With r2SCAN, we obtain for cubic LiIn [Fd-3m] a cell volume V of 318.2 Å³ and a number of atoms in the cell of 16.